formula; space group; theory; result
tetragonal indium zirconium telluride InZrTe; P4/nmm; DFT-r2SCAN; "number of electrons in occupied 5s states per Te atom 1.7; centroid of the occupied Te 5s PDOS (EF = 0) -11.78 eV; number of electrons in occupied 5p states per Te atom 4.3; centroid of the occupied Te 5p PDOS (EF = 0) -3.49 eV"
hexagonal Sc4AlC2Bi; P-6m2; DFT-r2SCAN; "number of electrons in occupied 3d states per Sc atom 1.7; number of electrons in occupied 3p states per Al atom 2.3; centroid of the occupied Al 3p PDOS (EF = 0) -1.64 eV; number of electrons in occupied 2p states per C atom 3.5; centroid of the occupied C 2p PDOS (EF = 0) -2.23 eV; number of electrons in occupied 6s states per Bi atom 1.8"